First-principles data

We ran r²SCAN+rVV10 on trigonal SrMg2N2(0001) covered by face-centered cubic Rh(111) (remark: this method failed a lab check: work of separation) and found that its work of interfacial separation is 1.71 J/m2.

When CrVO4-type InVO4(011) covered by hexagonal ZnO(11-20) is calculated with r²SCAN+rVV10, the work of interfacial separation is 0.964 J/m2, the minimum distance across the interface d_min is 2.00 Å and the interface dipole Δ is -0.752 eV.

When mullite-type Bi2Al4O9(010) covered by cubic NaCl(110), lattice match 2 is calculated with r²SCAN+rVV10, the work of interfacial separation is 0.383 J/m2, the minimum distance across the interface d_min is 2.31 Å and the interface dipole Δ is -0.0710 eV.

We ran r²SCAN+rVV10 on orthorhombic Te2SO7(110) covered by tetragonal SnO2(101) and found that its work of interfacial separation is 1.06 J/m2, its minimum distance across the interface d_min is 1.99 Å and its interface dipole Δ is -0.52 eV.

We ran r²SCAN+rVV10 on cubic ScAs(100) covered by fcc Cu(100) and found that its work of interfacial separation is 2.03 J/m2, its minimum distance across the interface d_min is 2.49 Å and its contact potential difference Φ(Cu) − Φ(ScAs) is 0.338 eV.

We ran r²SCAN+rVV10 on triclinic In4Sn3O12(100) covered by CaF2-type NiSi2(110) (remark: this method failed a lab check: work of separation) and found that its work of interfacial separation is 1.34 J/m2.

When body-centered cubic Nb(110) covered by tetragonal Ti5Te4(110) is calculated with r²SCAN+rVV10, the work of interfacial separation is 2.14 J/m2, the minimum distance across the interface d_min is 2.70 Å and the contact potential difference Φ(Ti5Te4) − Φ(Nb) is -0.98 eV.

When orthorhombic Cu3Ge(100) covered by bct In(101), lattice match 4 is calculated with r²SCAN+rVV10, the work of interfacial separation is 1.53 J/m2, the minimum distance across the interface d_min is 2.65 Å and the contact potential difference Φ(In) − Φ(Cu3Ge) is -0.851 eV.

We ran r²SCAN+rVV10 on chalcopyrite CuAlTe2(110) covered by tetragonal CdSnP2(110), lattice match 3 and found that its work of separation (WoS) is 0.72 J/m2, its closest atomic contact across the interface is 2.26 Å and its interface dipole Δ is 0.13 eV.

We ran r²SCAN+rVV10 on tetragonal SrMoO4(101) covered by cubic Mo3Si(100) (remark: this method failed a lab check: work of separation) and found that its work of interfacial separation is 1.07 J/m2.

We ran r²SCAN+rVV10 on hexagonal GaN(11-20) covered by rhombohedral Al4C3(0001) and found that its work of interfacial separation is 1.38 J/m2, its minimum distance across the interface d_min is 1.90 Å and its interface dipole Δ is -0.78 eV.

When cubic BN(110) covered by cubic Li2S(111) is calculated with r²SCAN+rVV10, the work of interfacial separation is 0.71 J/m2, the minimum distance across the interface d_min is 2.07 Å and the interface dipole Δ is -0.84 eV.

When trigonal TiSe2(0001) covered by cubic TiN(100) is calculated with r²SCAN+rVV10, the work of interfacial separation is 1.24 J/m2, the minimum distance across the interface d_min is 2.70 Å and the contact potential difference Φ(TiN) − Φ(TiSe2) is -2.65 eV.

When Ag(001) on a FeSi-structured CoSi(001) substrate is calculated with r²SCAN+rVV10, the work of separation (WoS) is 2.19 J/m2, the work of adhesion W_ad (at most 2γ_metal) is 2.19 J/m2, the angle of contact is 46 degrees and the equilibrium interfacial distance d_0 is 2.04 Å.

We ran r²SCAN+rVV10 on TiN(001) on a Ca-ended orthorhombic perovskite-structured CaTiO3(010) substrate (remark: this method failed a lab check: a work of adhesion's change between two substrates) and found that its work of separation (WoS) is 1.06 J/m2, its work of adhesion W_ad (at most 2γ_metal) is 1.06 J/m2 and its angle of contact is 114 degrees.

When P21/m TiS3(001) on Imma Zn2SnO4(010) [spinel (110)] is calculated with r²SCAN+rVV10, the work of interfacial separation is 0.455 J/m2, the minimum distance across the interface d_min is 2.88 Å and the interface dipole Δ is -0.780 eV.

When V(110) on MgTiO3(10−14) (ilmenite structure) is calculated with r²SCAN+rVV10 (remark: this method failed a lab check: a work of adhesion's change between two substrates), the work of separation (WoS) is 2.45 J/m2, the work of adhesion W_ad (at most 2γ_metal) is 2.45 J/m2 and the angle of contact is 99 degrees.

We ran r²SCAN+rVV10 on Na(110) on an anti-CdI2-structured Ta2C(0001) substrate and found that its work of separation (WoS) is 1.50 J/m2, its work of adhesion W_ad (at most 2γ_metal) is 0.53 J/m2, its angle of contact is 0 degrees and its equilibrium interfacial distance d_0 is 2.87 Å.

We ran r²SCAN+rVV10 on cubic antiperovskite Ca3PN(110) covered by tetragonal Ga2AsP(100) [zincblende (110)] and found that its work of interfacial separation is 0.80 J/m2, its minimum distance across the interface d_min is 2.40 Å and its interface dipole Δ is 2.12 eV.

When Fm-3m PbS(100) on F-43m BP(110) is calculated with r²SCAN+rVV10, the work of interfacial separation is 0.592 J/m2, the minimum distance across the interface d_min is 1.94 Å and the interface dipole Δ is -1.04 eV.

We ran r²SCAN+rVV10 on Fm-3m Co2FeGa(110) on Pnma MoO3(100) (remark: this method failed a lab check: work of separation) and found that its work of interfacial separation is 1.22 J/m2.

When orthorhombic InI(010) covered by tetragonal ZnF2(100) is calculated with r²SCAN+rVV10, the work of interfacial separation is 0.208 J/m2, the minimum distance across the interface d_min is 2.76 Å and the interface dipole Δ is 0.137 eV.

We ran r²SCAN+rVV10 on hexagonal BN(0001) covered by hexagonal Na3P(0001) and found that its work of interfacial separation is 0.241 J/m2, its minimum distance across the interface d_min is 3.04 Å and its interface dipole Δ is 0.371 eV.

We ran r²SCAN+rVV10 on monoclinic MgV2O6(001) covered by tetragonal MgF2(100) and found that its work of interfacial separation is 0.45 J/m2, its minimum distance across the interface d_min is 2.20 Å and its interface dipole Δ is 1.27 eV.

When t-ZrO2(001) covered by cubic PbS(100) is calculated with r²SCAN+rVV10, the work of interfacial separation is 0.40 J/m2, the minimum distance across the interface d_min is 2.79 Å and the interface dipole Δ is -0.28 eV.

We ran r²SCAN+rVV10 on tetragonal SnO2(100) covered by trigonal Pr2O2Se(01-11) and found that its work of interfacial separation is 0.879 J/m2, its minimum distance across the interface d_min is 2.05 Å and its interface dipole Δ is -0.993 eV.

We ran r²SCAN+rVV10 on rhombohedral BaSiF6(10-10) covered by rhombohedral BaGeF6(10-10), lattice match 2 and found that its work of interfacial separation is 1.02 J/m2, its minimum distance across the interface d_min is 2.71 Å and its interface dipole Δ is 0.166 eV.

When tetragonal WSi2(001) covered by monoclinic Ta2Se3(10-1) is calculated with r²SCAN+rVV10, the work of interfacial separation is 0.919 J/m2, the minimum distance across the interface d_min is 2.46 Å and the contact potential difference Φ(Ta2Se3) − Φ(WSi2) is -0.0581 eV.

We ran r²SCAN+rVV10 on Pmmn RuB2(100) on C2/c Y2SiO5(11-1) (remark: this method failed a lab check: work of separation) and found that its work of interfacial separation is 1.30 J/m2.

When MAX-phase V2GaC(0001) covered by cubic Laves phase YPt2(110) is calculated with r²SCAN+rVV10, the work of interfacial separation is 4.05 J/m2, the minimum distance across the interface d_min is 2.36 Å and the contact potential difference Φ(YPt2) − Φ(V2GaC) is -0.41 eV.

We ran r²SCAN+rVV10 on cubic CuBr(110) covered by rhombohedral As(0001) (remark: this method failed a lab check: work of separation) and found that its work of interfacial separation is 0.23 J/m2.

We ran r²SCAN+rVV10 on orthorhombic CsS(011) covered by cubic LiI(110), lattice match 3 and found that its work of interfacial separation is 0.190 J/m2, its minimum distance across the interface d_min is 3.71 Å and its interface dipole Δ is 0.471 eV.